cubic Fr2PoBr6 [Fm-3m] / r²SCAN+rVV10 / mean electron effective mass: 0.46 m_e